compound & space group & method & unit-cell volume (4 atoms) [Å³] & volume per atom [Å³] \\
\hline
NiPd$_{2}$Cu & P4/mmm & r2SCAN meta-GGA & 52.44 & 13.11 \\